DFT results

Ru$_3$Si in Fm$\bar{3}$m, No. 225 by PBEsol+DMFT -> Sommerfeld coefficient γ 28.512 mJ/(mol K²)
delta-WN in P$\bar{6}$m2, No. 187 by PET-OMAD-S (machine-learned potential) -> entropy S at T = 298.15 K 46.52 J/(mol K)
amorphous Zn74Al18Sn8 oxide by r²SCAN+rVV10 (remark: a learned potential made the glass) -> vibrational entropy (300 K) 2.59 k_B per atom, zero point energy E$_{ZP}$ 65.2 meV atom⁻¹
MnFe$_3$Si$_4$ in R3, No. 146 by PBEsol+DMFT -> Sommerfeld coefficient γ 26.968 mJ/(mol K²)